{"formula": "HgInAsSe", "sg": "R3m", "xc": "r²SCAN+rVV10", "bulk modulus [GPa]": 56}